Simulation summary

formula  symmetry  method  result
Mn4W2NbB4  I4/mmm  DFT (r2SCAN)  cell volume V (Z = 2) 231.0 Å³
CrCa7Si8Te8O48  C2  r²SCANh  volume of the unit cell 1669 Å³; number of atoms in the cell 144
TiHg2Se4  I-4  RPBE  volume of the conventional unit cell 442.5 Å³; number of atoms in the cell 14; volume per atom 31.61 Å³
Ni4Ti3Ca3Si4  P-3m1  DFT (PBE)  unit cell volume 278.9 Å³; number of atoms in the cell 14; volume per atom 19.92 Å³
In6PSb5  C222  DFT (PBEsol)  cell volume (24 atoms) 789.8 Å³
Hf2SrBaO6  P4/mmm  DFT (PBEsol)  unit cell volume 140.5 Å³; number of formula units Z 1; volume per atom 14.05 Å³
Al8WTaTi2  Pm  PET-OMAD-S (machine-learned potential)  unit-cell volume 184.9 Å³; number of formula units Z 1; volume per atom 15.41 Å³
Al2Cu2Te3Se  C2  hybrid DFT (HSE06)  volume of the conventional unit cell 418.4 Å³; number of formula units Z 2; volume per atom 26.15 Å³
Al9WTi2  Fmmm  PET-OMat-S (machine-learned potential)  unit cell volume 743.9 Å³; number of formula units Z 4
CdFeMo2O8  P2  r²SCAN+U  volume of the conventional unit cell 142.1 Å³; number of formula units Z 1; volume per atom 11.84 Å³
In3Pd2Ni  P-3m1  r²SCAN+rVV10  volume of the conventional unit cell 99.14 Å³; number of atoms in the cell 6
RuNiCo2Si8  I4/mmm  PET-OMat-S (machine-learned potential)  unit cell volume (24 atoms) 326.8 Å³